Calculated properties

| crystal | symmetry | theory | L* | colour parameter a* | CIELAB b* | CIELAB chroma C* |
|---|---|---|---|---|---|---|
| Sr2PtZn | P21/m | DFT-r2SCAN | 76 | -6 | 10 | 11 |